Computed values

atacamite-type Cd2(OH)3Cl by r2SCAN → electron Frohlich coupling 2.38, electron polaron binding 88 meV, electron polaron mass 0.60 m_e, hole Frohlich coupling 5.68, mean longitudinal polar phonon 36 meV
Ni2CrTi3(PO4)6 in R3 by r²SCAN+U → highest phonon frequency 1259 cm-1, highest longitudinal phonon frequency at gamma 1259 cm-1, mean phonon frequency 497 cm-1, Debye temperature of the mean phonon frequency 954 K, widest phonon gap 233 cm-1, zero point energy 92.5 meV/atom